First-principles data

AsBa<sub>4</sub>BiO in No. 107, electrons as charge carriers by r2SCAN + spin-orbit coupling (remark: The undoped crystal's own electrons and holes change the coefficient by 10 μV/K or more up to 10¹⁸ per cm³ at 600 K and up to 10¹⁹ at 900 K, and the second set's often at heavier doping and lower temperature too. Those values hang on the gap, and on giving electrons and holes the same relaxation time. r2SCAN usually makes a gap too narrow. HSE06 gives these bands a gap of 0.70 eV) => maximum PF/τ at 300 K with a Seebeck coefficient of at least 100 μV/K in magnitude 2.5 ×10¹⁰ W/(m K² s), maximum PF/τ at 600 K with a Seebeck coefficient of at least 100 μV/K in magnitude 6.7 ×10¹⁰ W/(m K² s), maximum PF/τ at 900 K with a Seebeck coefficient of at least 100 μV/K in magnitude 20 ×10¹⁰ W/(m K² s)
CuO<sub>11</sub>V<sub>4</sub> in No. 8 by r2SCAN => Curie temp. 3.3 K, mean-field critical temperature 13 K, Curie-Weiss temperature θ<sub>CW</sub> 13 K, magnon bandwidth W 13 meV
Co<sub>4</sub>Mn<sub>3</sub> in No. 107 by PBEsol => average volume per atom 10.8 Å3/atom
BaNi<sub>2</sub>Si in No. 59 by r2SCAN => real part of the dielectric constant at a wavelength of 633 nm -1.3, imaginary part of the dielectric function at 633 nm 16
Y2Fe3Ga9 in Cmcm by r2SCAN => gallium 4p occupation number per atom 2.2, occupied Ga 4p band centre relative to E<sub>F</sub> -3.71 eV
ordered Sn<sub>0.125</sub>Si<sub>0.875</sub> in No. 38 by r2SCAN => average volume per atom 21.8 Å3/atom
Zr2Sb in Pnma by r2SCAN => nearest-neighbour Zr–Sb distance 2.87 Å
C<sub>6</sub>H<sub>6</sub>CdCl<sub>2</sub>N<sub>4</sub> in No. 14 by r2SCAN+rVV10 => density of states effective mass for electrons 17 m0, CB effective density of states at 300 K 1.7e+21 per cm³, energy separation to the next conduction band 0.00 eV, hole effective mass 23 m0, hole DOS effective mass 18 m0, hole effective density of states (Nv) at 300 K 1.9e+21 per cm³
CoIrZn6 in Pmm2, Ir 4f core level, reference: iridium, in space group 225 by r2SCAN => Fermi-level-referenced binding energy (BE) 59.72 eV, shift in binding energy -1.08 eV, initial-state component of the XPS chemical shift -1.26 eV, final-state contribution to the CLS 0.18 eV
IrO<sub>4</sub>Ta in No. 109, electrons as charge carriers by HSE06 + spin-orbit coupling => thermopower at 300 K for a doping level of 1e+18 cm⁻³ -596 μV/K, thermopower at 300 K for a doping level of 1e+19 cm⁻³ -398 μV/K, thermopower at 300 K for a doping level of 1e+20 cm⁻³ -207 μV/K, thermopower at 300 K for a doping level of 1e+21 cm⁻³ -92 μV/K
Ba<sub>4</sub>Si<sub>3</sub>Zn in No. 25 by r2SCAN => nearest-neighbour Zn–Si distance 2.52 Å, nearest-neighbour Si–Si distance 2.54 Å, nearest-neighbour Ba–Si distance 3.41 Å, nearest-neighbour Ba–Zn distance 3.44 Å
CrInMgO<sub>4</sub> in No. 91 by r2SCAN+U => density of states effective mass for electrons 0.39 m0, CB effective density of states at 300 K 6.1e+18 per cm³, energy of the next same-spin conduction band above the lowest conduction band 0.56 eV, hole effective mass 17 m0, hole DOS effective mass 14 m0, hole effective density of states (Nv) at 300 K 1.4e+21 per cm³